First-principles data

crystal  symmetry  method  result
RbSrBr3  Cmcm  r2SCAN+rVV10  shear modulus 8 GPa; Young's modulus 22 GPa
Ba3InO  Pm-3m  r2SCAN+rVV10  shear modulus 17.4 GPa; Young's modulus 45.1 GPa; Poisson ratio 0.29; density 5.49 g/cm³; hydrostatic bulk modulus 36.2 GPa; universal anisotropy index 0.38
YAl2Ge2  P-3m1  r²SCAN  shear modulus 40.4 GPa; Young's modulus 104 GPa; Poisson ratio 0.28; density 4.63 g/cm³; hydrostatic bulk modulus 79.1 GPa; universal anisotropy index 1.0
CsNa2SbSe4  I-42m  r2SCAN+rVV10  shear modulus 8 GPa; Young's modulus 21 GPa
Nb2RhIrGe2  Pm  r²SCAN  shear modulus 80.3 GPa; Young's modulus 212 GPa; Poisson ratio 0.32; density 9.81 g/cm³; hydrostatic bulk modulus 197 GPa; universal anisotropy index 0.30
Yb2Pd2Cd  P4/mbm  r²SCAN  shear modulus 28.6 GPa; Young's modulus 75.8 GPa; Poisson ratio 0.33; density 10.3 g/cm³; hydrostatic bulk modulus 73.2 GPa; universal anisotropy index 0.61
ScTi3Ru6Si2  Immm  r²SCAN  shear modulus 106 GPa; Young's modulus 277 GPa
eta-Nb3Cr3C  -  r²SCAN  shear modulus 133 GPa; Young's modulus 340 GPa
Ca2InNbO6  P21/c  r²SCAN  shear modulus 83.0 GPa; Young's modulus 213 GPa; Poisson ratio 0.28; density 5.11 g/cm³; hydrostatic bulk modulus 162 GPa; universal anisotropy index 0.06
BaSnSi3O9  P-6c2  r²SCAN  shear modulus 55 GPa; Young's modulus 143 GPa
Fe3S8  R-3  r²SCAN  shear modulus 89.5 GPa; Young's modulus 210 GPa; Poisson ratio 0.17; density 4.26 g/cm³; hydrostatic bulk modulus 107 GPa; universal anisotropy index 0.27
Nb3V4Sn2  P-3m1  r²SCAN  shear modulus 72.6 GPa; Young's modulus 187 GPa; Poisson ratio 0.28; density 7.87 g/cm³; hydrostatic bulk modulus 144 GPa; universal anisotropy index 0.56
Ca2SeS  P4/nmm  r²SCAN  shear modulus 39.3 GPa; Young's modulus 95.5 GPa; Poisson ratio 0.22; density 3.22 g/cm³; hydrostatic bulk modulus 56.0 GPa; universal anisotropy index 0.26
LiPbInO4  P4322  r2SCAN+rVV10  shear modulus 51 GPa; Young's modulus 130 GPa
MgTi3C2N2  R-3m  r²SCAN  shear modulus 181 GPa; Young's modulus 433 GPa
Ba2Au3Al  Pmm2  r²SCAN  shear modulus 16.6 GPa; Young's modulus 44.8 GPa; Poisson ratio 0.35; density 8.68 g/cm³; hydrostatic bulk modulus 45.9 GPa; universal anisotropy index 0.34
Au4AlP10  R3m  r²SCAN  shear modulus 47.0 GPa; Young's modulus 121 GPa; Poisson ratio 0.28; density 6.62 g/cm³; hydrostatic bulk modulus 93.2 GPa; universal anisotropy index 0.67
Y4PtZn3  P4/mmm  r²SCAN  shear modulus 37.9 GPa; Young's modulus 97.3 GPa; Poisson ratio 0.28; density 6.98 g/cm³; hydrostatic bulk modulus 74.4 GPa; universal anisotropy index 0.32
EuZnSi  P63/mmc  r²SCAN  shear modulus 48.3 GPa; Young's modulus 114 GPa; Poisson ratio 0.18; density 6.17 g/cm³; hydrostatic bulk modulus 56.9 GPa; universal anisotropy index 0.51
Zn2SiTe4  I-42m  r2SCAN+rVV10  shear modulus 20.5 GPa; Young's modulus 51.6 GPa; Poisson ratio 0.26; density 5.33 g/cm³; hydrostatic bulk modulus 35.7 GPa; universal anisotropy index 1.3
PdPtTe4  P2/m  r2SCAN+rVV10  shear modulus 32.4 GPa; Young's modulus 82.3 GPa; Poisson ratio 0.27; density 9.10 g/cm³; hydrostatic bulk modulus 53.8 GPa; universal anisotropy index 1.6
TiSbS2  R-3m  r²SCAN  shear modulus 26.6 GPa; Young's modulus 71.3 GPa; Poisson ratio 0.34; density 4.63 g/cm³; hydrostatic bulk modulus 73.2 GPa; universal anisotropy index 5.1
Nd2NiGe3  Imm2  r²SCAN  shear modulus 52 GPa; Young's modulus 131 GPa
Sc4NiIr3  I4/mmm  r²SCAN  shear modulus 65.3 GPa; Young's modulus 173 GPa; Poisson ratio 0.32; density 10.3 g/cm³; hydrostatic bulk modulus 161 GPa; universal anisotropy index 0.39
NpB2O6  C2  r2SCAN+rVV10  shear modulus 32.7 GPa; Young's modulus 81.8 GPa; Poisson ratio 0.25; density 5.26 g/cm³; hydrostatic bulk modulus 31.4 GPa; universal anisotropy index 16
Au2WO4  P-1  r²SCAN  shear modulus 20 GPa; Young's modulus 55 GPa
Fe2MoAl  Fm-3m  r²SCAN  shear modulus 93 GPa; Young's modulus 234 GPa
LiSr5Ag5Mn(AsO4)6  P1  r²SCAN  shear modulus 29 GPa; Young's modulus 77 GPa
Ag2ZrAl  P4mm  r²SCAN  shear modulus 33.5 GPa; Young's modulus 91.1 GPa; Poisson ratio 0.36; density 7.68 g/cm³; hydrostatic bulk modulus 108 GPa; universal anisotropy index 4.1
LaRhPN  P4/nmm  r²SCAN  shear modulus 85.7 GPa; Young's modulus 220 GPa; Poisson ratio 0.28; density 7.53 g/cm³; hydrostatic bulk modulus 165 GPa; universal anisotropy index 0.20
Sr5Ca  Cmmm  r²SCAN  shear modulus 5.3 GPa; Young's modulus 13.9 GPa; Poisson ratio 0.31; density 2.44 g/cm³; hydrostatic bulk modulus 12.4 GPa; universal anisotropy index 2.3
Zr2AuAl  P4/mmm  r²SCAN  shear modulus 42.8 GPa; Young's modulus 115 GPa; Poisson ratio 0.34; density 8.75 g/cm³; hydrostatic bulk modulus 122 GPa; universal anisotropy index 3.4